First-principles data

## trigonal ZnGe4S5 [P3m1], carriers: electrons
derived from a calculation of masses (PBEsol's bands fitted to HSE06's, with spin-orbit coupling) results
limited density-of-states mass of the electrons in HSE06: 1.47 mₑ